Calculated properties

formula; symmetry; theory; remark; result
zinc blende GaSb; F-43m, no. 216; RPBE+SOC; -; "volume of the conventional unit cell 248.8 Å³; number of atoms in the cell 8"
orthorhombic WP; -; DFT-PBEsol; -; volume of the conventional unit cell (Z = 4) 114.5 Å³
FeTaO4; F222, no. 22; DFT-PBEsol; -; "volume of the conventional unit cell 292.1 Å³; number of formula units Z 4"
Ca6Co2Sn7; C2/m, no. 12; DFT-r2SCAN; -; "volume of the conventional unit cell 798.6 Å³; number of atoms in the cell 30"
HfMo2Si6; C222, no. 21; DFT-r2SCAN; -; "volume of the conventional unit cell 255.1 Å³; number of formula units Z 2"
Al6As4SbP; C222, no. 21; DFT-PBEsol; -; "volume of the conventional unit cell 562.6 Å³; number of formula units Z 2"
ScMg4Au3; Pbam, no. 55; DFT-r2SCAN; -; "volume of the conventional unit cell 302.9 Å³; number of formula units Z 2"
GaAl2N3; Cm, no. 8; PET-OMat-S (machine-learned potential); -; volume of the conventional unit cell (24 atoms) 263.9 Å³
Ir2MnSn; Pmmm, no. 47; DFT-r2SCAN; -; "volume of the conventional unit cell 61.72 Å³; number of formula units Z 1"
HgIn2Se4; P-42m, no. 111; HSE12; -; "volume of the conventional unit cell 205.4 Å³; number of atoms in the cell 7"
InB4Sb5; Imm2, no. 44; PET-OMAD-S (machine-learned potential); -; "volume of the conventional unit cell 406.3 Å³; number of atoms in the cell 20"
BiSeBr; Pnma, no. 62; PBE+D3; doubtful: it relaxed to a cell whose proportions differ from the given one's by over 8%; volume of the conventional unit cell (Z = 4) 368.5 Å³
Mn2Al; Fmmm, no. 69; rev-vdW-DF2; -; "volume of the conventional unit cell 136.5 Å³; number of atoms in the cell 12; volume per atom 11.38 Å³"
HfZr2N; Immm, no. 71; DFT-r2SCAN; -; volume of the conventional unit cell (Z = 2) 144.9 Å³
Ge2Sn9C; P3m1, no. 156; rev-vdW-DF2; -; "volume of the conventional unit cell 384.0 Å³; number of formula units Z 1; volume per atom 32.00 Å³"
LiTbO2; Pnma, no. 62; DFT-HSE06; -; "volume of the conventional unit cell 200.8 Å³; number of formula units Z 4; volume per atom 12.55 Å³"
CdAt2; R-3m; r²SCAN+rVV10; -; volume of the conventional unit cell (hexagonal axes, 18 atoms) 694.6 Å³
RbMnH3; P63/mmc, no. 194; DFT-r2SCAN; -; "volume of the conventional unit cell 163.8 Å³; number of atoms in the cell 10"
NiAgCu2; I4/mmm, no. 139; PET-OMat-S (machine-learned potential); -; "volume of the conventional unit cell (8 atoms) 103.7 Å³; volume per atom 12.96 Å³"
Ca4Sb2Se; P-6m2, no. 187; DFT-PBEsol; -; "volume of the conventional unit cell 237.8 Å³; number of atoms in the cell 7"
K2CeAcTe4; P2/m, no. 10; r²SCAN+rVV10; -; "volume of the conventional unit cell 314.0 Å³; number of formula units Z 1"
NbMoInC; P-3m1, no. 164; DFT-PBEsol; -; "volume of the conventional unit cell 119.2 Å³; number of formula units Z 2"
alpha-quartz GeO2; -; DFT-PBEsol; -; "volume of the conventional unit cell (Z = 3) 122.6 Å³; volume per atom 13.62 Å³"
Cu3Al; P63/mmc, no. 194; EAM (force field); -; "volume of the conventional unit cell (Z = 2) 105.8 Å³; volume per atom 13.23 Å³"
U2Zr3Sn4; P63/mcm, no. 193; DFT-r2SCAN; -; "volume of the conventional unit cell 424.1 Å³; number of atoms in the cell 18"
Ba2ZrS4; I4/mmm; DFT-r2SCAN; -; "volume of the conventional unit cell 392.7 Å³; number of formula units Z 2"
Bi24O32(BO4)(BO3); R3, no. 146; DFT-r2SCAN; -; "volume of the conventional unit cell (hexagonal axes) 3118 Å³; number of atoms in the cell 195"
Dy(HCO2)3; R3m; DFT-r2SCAN; -; volume of the conventional unit cell (hexagonal axes, Z = 3) 365.8 Å³
epsilon-TeI4; -; r²SCANh; -; "volume of the conventional unit cell 3677 Å³; number of formula units Z 16"
Hf3Pt2NiAl3; P-62m, no. 189; DFT-PBEsol; -; "volume of the conventional unit cell 148.8 Å³; number of atoms in the cell 9; volume per atom 16.53 Å³"
ZnHgTeSe; Cm; DFT-PBEsol; -; volume of the conventional unit cell (16 atoms) 448.5 Å³
Nb4Hf2C3; C2/m, no. 12; PET-OMAD-S (machine-learned potential); -; volume of the conventional unit cell (Z = 2) 261.4 Å³